First-principles data

Co2C (space group Pnnm); r²SCAN; distance to the convex hull 251 meV/atom; crystal binding energy relative to isolated atoms 5.44 eV per atom; D(EF) 0.46 per eV per atom; bare Sommerfeld coefficient 3.27 mJ/(mol K²); crystal density 7.98 g cm⁻³; vs observed: density 7.67 g/cm³ (X-ray density)
La3B2 (space group P4/mbm); PET-OMat, harmonic, on a structure that the potential relaxed and DFT didn't; MLIP ratio of the top to the bottom of the first phonon gap (1 if gapless) 1.59; ZPE (MLIP) 51.6 meV/atom; S_vib (298 K, MLIP) 172.5 J/(mol K)
MnGa12 (space group Im-3); PBEsol+DMFT; Sommerfeld coefficient γ 14.47 mJ/(mol K²)
SnCu3O4 (space group Pc); PBEsol+DMFT; Sommerfeld coefficient γ 31.872 mJ/(mol K²)